Computed values

## YBiSiO5 (Pbca)
r²SCAN shifted to the HSE06 gap results
static refractive index n(0): 1.97
high-frequency relative permittivity: 3.89
index of refraction at 589 nm: 2.01
Δn (long-wavelength limit): 0.009
Δn(589 nm): 0.011
Abbe value: 35

## Ba4GaIr2O10 (Cmc21)
r2SCAN meta-GGA results
magnetic moment per atom: 0.0 Bohr magnetons per atom

## RbCeO(AsO$_{4}$) (C2/c)
r2SCAN meta-GGA results
V$_{zz}$ at the Rb nucleus: -5.20 ×10²¹ V/m²
η of the EFG at Rb: 0.74
magnitude of C$_{Q}$(Rb): 16.8 MHz
highest nuclear quadrupole resonance frequency of rubidium: 9.13 MHz
V$_{zz}$ at the Ce nucleus: 22.7 ×10²¹ V/m²
η of the EFG at Ce: 0.73

## Pd$_{4}$InGe (Pmc2$_{1}$)
r2SCAN meta-GGA results
square root of the Fermi-surface average of v_F²: 5.68 10⁵ m/s
plasma frequency ω$_{p}$ along a: 4.36 eV
b-axis plasma frequency: 2.68 eV
c-axis plasma frequency: 3.32 eV